LaCo3B (lanthanum cobalt boride) in Imma was studied in r²SCAN, where its mean atoms-in-molecules (AIM) basin volume for La equals 21.2 Å³, its mean atoms-in-molecules (AIM) basin volume for Co equals 14.2 Å³ and its mean atoms-in-molecules (AIM) basin volume for B equals 9.7 Å³. Within r²SCAN+U, Ba2Fe11Ge2O22 in P-3m1 is found to have a mean atoms-in-molecules (AIM) basin volume for Ba of 22.8 Å³, a mean atoms-in-molecules (AIM) basin volume for Fe of 7.9 Å³, a mean atoms-in-molecules (AIM) basin volume for Ge of 7.9 Å³ and a mean atoms-in-molecules (AIM) basin volume for O of 12.6 Å³. the Ca-Sc-Ag-Sn compound CaScAgSn in F-43m was studied in r²SCAN, where its mean atoms-in-molecules (AIM) basin volume for Ca equals 13.7 Å³, its mean atoms-in-molecules (AIM) basin volume for Sc equals 13.9 Å³, its mean atoms-in-molecules (AIM) basin volume for Ag equals 29.0 Å³ and its mean atoms-in-molecules (AIM) basin volume for Sn equals 37.5 Å³. Within r²SCAN, the Sr-In compound Sr3In in P4/mmm is found to have a mean atoms-in-molecules (AIM) basin volume for Sr of 39.9 Å³ and a mean atoms-in-molecules (AIM) basin volume for In of 59.7 Å³.